Crystal	Space group	System	Theory	Elastic strain energy [meV atom⁻¹]	avg. in-plane stress (+ = tension) [GPa]
Ba2TiSnO6	Fm-3m	(001) biaxial strain, ε = -2.25%	SevenNet-l3i5 (machine-learned potential)	13.35	-7.157
CaMn2P2	I4/mmm	(001) biaxial strain, ε = +1%	GGA-PBEsol	2.400	2.398